Simulation summary

1. RbVOF₃ (Pbam, orthorhombic): r2SCAN+U (remark: without LO-TO splitting) highest Γ-point phonon frequency 1040 1/cm